Calculated properties

Formula & Space group & Theory & Mean wavenumber of the polar vibrational modes [cm^-1] \\
\hline
CaCo$_{3}$Ti$_{4}$O$_{12}$ & R3, No. 146 & derived from displacements and Berry phases for the dielectric response (r2SCAN+U) & 118 \\